1. SnO₂ (100) [P4₂/mnm] on top of Ba₃V₂O₈ (011̄2) [R3̄m]: r2SCAN+rVV10 with HSE06 band edges valence offset (film less substrate) -0.810 eV, conduction offset (film less substrate) -3.30 eV
2. RbUO₆As (space group C2/c): hybrid DFT (HSE06) calculated least direct gap 4.49 eV, calculated band gap with spin-orbit coupling 4.19 eV, calculated least direct gap with spin-orbit coupling 4.19 eV